DFT results

rhombohedral LuAlO$_3$ (LuAP) (R3c, no. 161) / DFT-PBEsol / cell volume (hexagonal axes): 298.5 Å³ / number of formula units Z: 6
WC-type molybdenum phosphide / DFT (r2SCAN) / unit cell volume (Z = 1): 28.84 Å³ / volume per atom: 14.42 Å³